crystal & symmetry & case & functional & result & lab value \\
\hline
ZrNbCO & P4/mmm, #123 & - & MACE-MPA-0 (machine-learned potential) & lowest zone-center optical phonon frequency (negative if imaginary) 138.5 cm^-1 & - \\
MgAg₂SnSe₄ & I-42m, #121 & (100)-plane biaxial strain: -0.5% & SevenNet-l3i5+D3(BJ) (machine-learned potential) & lowest zone-center optical phonon frequency (negative if imaginary) 25.75 cm^-1 & - \\
CaMg₂Ag₃ & P4/mmm, #123 & - & r²SCAN & lowest zone-center optical phonon frequency (negative if imaginary) 68.74 cm^-1 & - \\
NaAgPo & P4/nmm & - & SOGGA & lowest zone-center optical phonon frequency (negative if imaginary) 12.28 cm^-1 & - \\
AgAuGa₂S₈ & P-1, #2 & - & MACE-MPA-0 (machine-learned potential) & lowest zone-center optical phonon frequency (negative if imaginary) 30.42 cm^-1 & - \\
beta-cristobalite SiO₂ & I-42d, #122 & [100] axis strained uniaxially by +1% & GGA-PBEsol & lowest zone-center optical phonon frequency (negative if imaginary) 117.7 cm^-1 & - \\
Ti₄MoWC₄ & Pm, #6 & (001)-plane biaxial strain: +1.5% & r²SCAN & lowest zone-center optical phonon frequency (negative if imaginary) 125.5 cm^-1 & - \\
Na₂CuAs & Cmcm, #63 & +2% uniaxial deformation along [001], cell otherwise fixed & r²SCAN & lowest zone-center optical phonon frequency (negative if imaginary) 91.17 cm^-1 & - \\
epsilon1-Cu₃Ge & Pmmn, #59 & (001)-plane biaxial strain: +1.5% & r²SCAN & lowest zone-center optical phonon frequency (negative if imaginary) 100.9 cm^-1 & - \\
Sc₂YGaN₄ & C2/m, #12 & - & GGA-PBEsol & lowest zone-center optical phonon frequency (negative if imaginary) -90.09 cm^-1 & - \\
Zr₈Ru₃Zn & P4/mmm, #123 & - & GGA-PBEsol & lowest zone-center optical phonon frequency (negative if imaginary) 43.83 cm^-1 & - \\
BaAgAl₆ & P4/mmm, #123 & - & PET-OMat-S (machine-learned potential) & lowest zone-center optical phonon frequency (negative if imaginary) -108.8 cm^-1 & - \\
Cd4Mg2Se3STe2 & C2 & - & GGA-PBEsol & lowest zone-center optical phonon frequency (negative if imaginary) 37.77 cm^-1 & - \\
kesterite-type Cu₂ZnSnSe₄ & - & [001] axis strained uniaxially by -1% & GGA-PBEsol & lowest zone-center optical phonon frequency (negative if imaginary) 58.06 cm^-1; average lattice thermal conductivity at 300 K 7.427 W/(m K); 300 K lattice thermal conductivity (LTC) transverse to the c axis 7.494 W/(m K); c-axis lattice thermal conductivity at 300 K 7.293 W/(m K); mean κ_lat of the monoisotopic crystal at T = 300 K 7.529 W/(m K) & unstrained Cu2ZnSnSe4 (I-4): thermal conductivity 3.2 W/(m K) \\
Sr₂Mg₂Zn₂Si₃Ge & C2, #5 & using the Sr₂Mg₂Au₂Si₃Ge cell parameters & GGA-PBEsol & lowest zone-center optical phonon frequency (negative if imaginary) 86.02 cm^-1 & - \\
CoNi₂Al₂ & R-3m, #166 & - & GGA-PBEsol & lowest zone-center optical phonon frequency (negative if imaginary) 93.68 cm^-1 & - \\
SbI₃Br₂Cl₆ & P-1, #2 & at a pressure of 6 GPa & rVV10 & lowest zone-center optical phonon frequency (negative if imaginary) 60.96 cm^-1 & - \\
Ga₂AlBP₄ & R3m, #160 & - & GGA-PBEsol & lowest zone-center optical phonon frequency (negative if imaginary) 68.12 cm^-1; average lattice thermal conductivity at 300 K 19.12 W/(m K); 300 K lattice thermal conductivity (LTC) transverse to the c axis 21.11 W/(m K); mean κ_lat of the monoisotopic crystal at T = 300 K 19.59 W/(m K) & - \\
KCuCl₂ & I-42d, #122 & (001)-plane biaxial strain: -0.75% & r²SCAN & lowest zone-center optical phonon frequency (negative if imaginary) 45.41 cm^-1; mean clamped-ion dielectric constant 3.130; isotropically averaged refractive index n(λ → ∞) 1.769 & - \\
VWP₂ & Imm2, #44 & - & GGA-PBEsol & lowest zone-center optical phonon frequency (negative if imaginary) 186.0 cm^-1; dimensionless electron–phonon coupling λel-ph 0.330; 300 K electron mean free path 6.994 nm & - \\
pyrite-type SnO₂ & Pa-3, #205 & +0.75% [110]/[001] shear strain & HISS & lowest zone-center optical phonon frequency (negative if imaginary) 125.6 cm^-1 & - \\
half-Heusler HfRhBi & - & using the HfRhSb cell parameters & DFT-LDA & lowest zone-center optical phonon frequency (negative if imaginary) 155.1 cm^-1; ne − no 0.000 & - \\
Li₂CdSnSe₂Te₂ & C2, #5 & - & r²SCAN & lowest zone-center optical phonon frequency (negative if imaginary) 47.89 cm^-1; mean clamped-ion dielectric constant 6.348; isotropically averaged refractive index n(λ → ∞) 2.519 & - \\
Rb₂K₃AgO₂Te & Pmm2, #25 & - & r²SCAN+D4 & lowest zone-center optical phonon frequency (negative if imaginary) 52.71 cm^-1; mean clamped-ion dielectric constant 3.223; isotropically averaged refractive index n(λ → ∞) 1.795 & - \\
V₂AlC & R3m, #160 & - & PET-OMat-S (machine-learned potential) & lowest zone-center optical phonon frequency (negative if imaginary) 192.3 cm^-1 & - \\
NiAlSn & F-43m, #216 & - & r²SCAN & lowest zone-center optical phonon frequency (negative if imaginary) 206.5 cm^-1; dimensionless electron–phonon coupling λel-ph 0.290; 300 K electron mean free path 18.05 nm & - \\
MgTiCu₄ & Cmmm, #65 & - & HSE & lowest zone-center optical phonon frequency (negative if imaginary) 42.46 cm^-1 & - \\
BaCa₂Sb₂ & P-3m1, #164 & - & PET-MAD-S 1.6+D3(BJ) (machine-learned potential) & lowest zone-center optical phonon frequency (negative if imaginary) 76.55 cm^-1 & - \\
Mg₂SnS₃O & Cm, #8 & +5.4% [001]/[010] shear strain & GGA-PBEsol & lowest zone-center optical phonon frequency (negative if imaginary) 73.56 cm^-1 & - \\
SrLaAu2P2 & P-3m1 & -1.2% uniaxial strain along [11-20] & GGA-PBEsol & lowest zone-center optical phonon frequency (negative if imaginary) 59.90 cm^-1 & - \\
Al₃BN₃P & P3m1, #156 & - & r²SCAN & lowest zone-center optical phonon frequency (negative if imaginary) 145.3 cm^-1 & - \\
CaMgLaGa & F-43m, #216 & - & GGA-PBEsol & lowest zone-center optical phonon frequency (negative if imaginary) 103.4 cm^-1; dimensionless electron–phonon coupling λel-ph 0.207; 300 K electron mean free path 10.46 nm & - \\